Calculated properties

## β-Li3N
GW (G0W0@PBE) results
calculated energy gap: 2.10 eV
experiment: Li3N (P6/mmm): band gap = 2.2 eV (300 K)

## HgNaF3 (space group R3c, rhombohedral)
DD-r2SCANH with spin-orbit coupling results
calculated energy gap: 5.62 eV

## alpha-La2S3
HSE06 results
calculated energy gap: 1.73 eV
experiment: La2S3 (phase not stated): band gap = 2.77 eV

## half-Heusler RuZrSb
TPSS results
calculated energy gap: 0.00 eV

## SbBr3 (space group P31c, trigonal)
HSE06 results
calculated energy gap: 3.24 eV

## K2GeF6 (space group P-3m1)
HSE06 results
calculated energy gap: 8.84 eV

## InPbBr3 (space group R3c, rhombohedral)
HSE06 results
calculated energy gap: 3.15 eV

## Fe2SiP (space group Pmc21)
PBEsol results
calculated energy gap: 0.00 eV